Computed values

Task: estimate the strained cells' levels (r2SCAN, without spin-orbit coupling) result for BiGeTe3 [P-31m].
Answer: deformation potential E$_{def}$ of the valence band 4.1 eV

Task: estimate the strained cells' levels (r2SCAN, without spin-orbit coupling) result for Bi2 Sn1 Te4 [R$\bar{3}$m].
Answer: deformation potential E$_{def}$ of the valence band 4.1 eV

Q: What does strained cells' levels (r2SCAN, without spin-orbit coupling) give for Cd1 Cu1 Sc1 Te4 Tl2 [Cm]?
A: The deformation potential E$_{def}$ of the valence band is 1.5 eV.

Task: estimate the strained cells' levels (r2SCAN, without spin-orbit coupling) result for Cu7 Li2 Nb1 Te12 V2 [Cmm2] (temperature: 600, bands: hse06, carriers: holes, doping: 19).
Answer: deformation potential E$_{def}$ of the valence band 2.0 eV

Q: What does strained cells' levels (r2SCAN, without spin-orbit coupling) give for beta-NaFeO2-type lithium gallium sulfide?
A: The deformation potential E$_{def}$ of the valence band is 2.0 eV.

Q: What does strained cells' levels (r2SCAN, without spin-orbit coupling) give for Mg2 N3 Sb1 [C2/m] (temperature: 600, bands: hse06, carriers: holes, doping: 19)?
A: The deformation potential E$_{def}$ of the valence band is 3.2 eV.